According to DFT-HSE06, a Cl substitutional on O (Cl_O) in Sr2PO3N (Pnma) (8d site (0.23, 0.53, 0.33)) has a transition level above valence band (+1/-1) of 3.26 eV and a transition level below conduction band (+1/-1) of 1.99 eV.